DFT results

DFT (r2SCAN) run on Y3Cu3Zn (C2/m) finished: net magnetic moment = 0.22 μB/formula unit
r²SCAN+rVV10 run on GeTeSe4 (R-3m) finished: net magnetic moment = 0.00 μB/formula unit
DFT (r2SCAN) run on Y3K2BO4N2 (R-3m, No. 166) finished: net magnetic moment = 0.00 μB/formula unit
DFT (PBEsol) run on SnPt2Np2 (P4/mbm, No. 127) (remark: another spin order may be lower) finished: net magnetic moment = 7.29 μB/formula unit
DFT (PBE) run on MnFePtNi5 (Imma) (remark: another spin order may be lower) finished: net magnetic moment = 10.00 μB/formula unit
r²SCAN+rVV10 run on NaO2 (Pnnm) finished: net magnetic moment = 0.00 μB/formula unit
r²SCAN+U+rVV10 run on Cr2RbCs2Br7 (I4/mmm, No. 139) finished: net magnetic moment = 8.00 μB/formula unit
DFT (r2SCAN) run on Ni2CoMnGe2 (P-3m1, No. 164) finished: net magnetic moment = 0.00 μB/formula unit
r²SCAN+rVV10 run on CdCaP2S6 (C2, No. 5) finished: net magnetic moment = 0.00 μB/formula unit
DFT (PBEsol) run on MnCd4Se4Te (I-4, No. 82) finished: net magnetic moment = 5.0 μB/formula unit
DFT (r2SCAN) run on CaAu5In (I-4m2) finished: net magnetic moment = 0.00 μB/formula unit
r²SCAN+rVV10 run on CS3Cl4 (P-1, No. 2) finished: net magnetic moment = 0.00 μB/formula unit